Simulation summary

At the DFT-r2SCAN level, Zr2Cu2Ag in P4/mbm shows a Zr 4d orbital occupancy per atom of 3.2, a barycentre of the filled part of the Zr 4d band referenced to the Fermi energy of -2.03 eV, a Cu 3d orbital occupancy per atom of 9.6, a barycentre of the filled part of the Cu 3d band referenced to the Fermi energy of -3.69 eV, an Ag 4d orbital occupancy per atom of 9.7 and a barycentre of the filled part of the Ag 4d band referenced to the Fermi energy of -5.02 eV.
At the DFT-r2SCAN level, cubic Ti4Sb3 in I-43d shows a bulk modulus B_0 of 109 GPa.
According to DFT-r2SCAN, tetragonal Y2Pt3AuGe4 in P-4m2 has a distance between the nearest platinum and germanium atoms of 2.41 Å, a distance between the nearest gold and germanium atoms of 2.57 Å and a distance between the nearest yttrium and germanium atoms of 3.25 Å.
At the r²SCAN+rVV10 level, monoclinic La6SbAs2Se3 in C2/m shows a La 5d contribution to N(E_F) in states per eV per La atom of 0.59, a La 4f contribution to N(E_F) in states per eV per La atom of 0.11, a Sb 5s contribution to N(E_F) in states per eV per Sb atom of 0.002, a Sb 5p contribution to N(E_F) in states per eV per Sb atom of 0.098, an As 4s contribution to N(E_F) in states per eV per As atom of 0.001 and an As 4p contribution to N(E_F) in states per eV per As atom of 0.063.
At the DFT-r2SCAN level, Sr4RhPt in C2/c shows a formation enthalpy of -0.45 eV/atom.
At the DFT-r2SCAN level, a neutral interstitial H atom in orthorhombic FeCo4Pt5 in Pmmm (pure-element reservoirs, 40-atom supercell) shows a defect formation enthalpy ΔH_f of 0.40 eV.
According to r²SCAN shifted to the HSE06 gap, monoclinic Sr3CaNb2O9 in P21/c has a refractive index n (λ → ∞) of 2.02, a high-frequency dielectric constant of 4.08, a 589 nm refractive index of 2.07, an optical anisotropy Δn in the long-wavelength limit of 0.034, a birefringence at a wavelength of 589 nm of 0.038 and a V-number of 30.
At the DFT-HSE06 level, monoclinic ordered W0.5Mo0.5O3 in P21/c shows a calculated min. direct gap of 2.87 eV and a calculated band gap with SOC of 2.85 eV.
At the DFT-r2SCAN level, the tetragonal SrMgAu2Ga (001) surface in I-4m2 (Sr termination above Au and, on the other side, Au termination above MgGa) shows a surface energy γ̄ (mean of top and bottom surfaces) of 0.98 J m-2 and a mean tensile surface stress τ (in-plane average) of 0.2 N/m.
At the DFT-r2SCAN level, B2 MnNi in Pm-3m shows a magnetisation μ_0M of 2.25 T and a spin polarization at E_F of -39 %.
At the r²SCAN + spin-orbit coupling level, p-type carriers in monoclinic germanium(IV) sulfate in C2/c (remark: The holes are so heavy that they may hop rather than move in bands, which the calculation assumes) shows a thermoelectric power (TEP) at 300 K with doping of 1e+18 per cubic centimetre of 806 μV/K, a thermoelectric power (TEP) at 300 K with doping of 1e+19 per cubic centimetre of 607 μV/K, a thermoelectric power (TEP) at 300 K with doping of 1e+20 per cubic centimetre of 409 μV/K and a thermoelectric power (TEP) at 300 K with doping of 1e+21 per cubic centimetre of 211 μV/K.
According to DFT-r2SCAN, CsTe3I in P2 has an atomic volume of 48.1 Å3/atom.
At the HSE06+D3 level, rhombohedral NaSbTe2 in R-3m shows an atomic volume of 29.1 Å3/atom.
According to DFT-r2SCAN, hexagonal Ti6CuTe2 in P-62m has a density of states at the Fermi level with spin-orbit coupling of 0.52 per eV per atom.
At the DFT-r2SCAN level, LaTaN3 in P21/c shows an electron band mass of 0.90 m_e.
According to r²SCAN+rVV10, Tl2Hg3Te4 in C2/c has a net magnetization of 0.00 μB per atom.
According to DFT-r2SCAN, the hexagonal Zr6SnBi2 (10-10) surface in P-62m (thickness t = 20.0 Å) has a work function Φ of 3.65 eV.
At the r²SCAN with HSE06 band edges level, a S atom occupying an As lattice site in tetragonal MgAs4 in P41212 (8b position, fractional coordinates 0.02, 0.9, 0.13, optimal growth conditions for forming the defect) shows a defect formation energy of the +1 charge state for E_F at the valence band edge of 1.01 eV, a defect formation energy of the 0 charge state for E_F at the valence band edge of 1.95 eV and a defect formation energy of the -1 charge state for E_F at the valence band edge of 3.24 eV.
At the DFT-r2SCAN level, tetragonal Mg4AgAu5 in P4/mmm shows an imaginary part of the interband dielectric function at 3 eV of 3.0 and an imaginary part of the interband dielectric function at 5 eV of 3.0.
According to DFT-r2SCAN, HfZn2Ge in P4/mmm has a N(E) within ~0.2 eV of E_F of 0.326 states/eV per atom, an avg. Fermi velocity v_F of 7.768 10⁵ m/s, a ħω_p (directional average) of 6.624 eV, an ω_p (basal plane) of 6.831 eV, a Drude plasma energy ħω_p along the c axis of 6.190 eV and a bulk resistivity × MFP, directional mean of 10.83 10⁻¹⁶ Ω m².
According to DFT-r2SCAN, orthorhombic LiBa4Y2Cu5O14 in Fmm2 has an average atomic basin volume of lithium from Bader analysis of 3.0 Å³, an average atomic basin volume of barium from Bader analysis of 21.8 Å³, an average atomic basin volume of yttrium from Bader analysis of 11.9 Å³, an average atomic basin volume of copper from Bader analysis of 10.5 Å³ and an average atomic basin volume of oxygen from Bader analysis of 12.6 Å³.
At the DFT-PBEsol level, orthorhombic FeIr3Ni2 in Cmmm shows a net magnetization of 0.43 μB per atom.
At the DFT-r2SCAN level, tetragonal Hg3BeS4 in I-42m shows a constant-volume specific heat (Cv, 298 K) of 0.242 kJ/(kg K).
At the r²SCAN + spin-orbit coupling level, p-type carriers in tetragonal BaCa2BiAs in P4mm shows a peak thermoelectric power factor per relaxation time at 300 K of 7.4 ×10¹⁰ W/(m K² s), a peak thermoelectric power factor per relaxation time at 600 K of 15 ×10¹⁰ W/(m K² s) and a peak thermoelectric power factor per relaxation time at 900 K of 16 ×10¹⁰ W/(m K² s).